DFT results

orthorhombic La8Au2Al [Imm2] by r2SCAN → formation energy -0.39 eV/atom
monoclinic NaHgTe [C2/m] by PBEsol → formation energy -0.43 eV/atom